Calculated properties

| Compound | Space group | Method | States at the Fermi level per eV per atom of its element (Hf 5d) | States at the Fermi level per eV per atom of its element (Cu 3d) | States at the Fermi level per eV per atom of its element (In 5s) | States at the Fermi level per eV per atom of its element (In 5p) |
|---|---|---|---|---|---|---|
| CuHfIn2 | P4/mmm | r2SCAN | 0.75 | 0.099 | 0.013 | 0.14 |